Calculated properties

AlGa2Sb3 in P3m1
functional: PET-MAD-S 1.6 (machine-learned potential)
unit cell volume (12 atoms): 349.5 Å³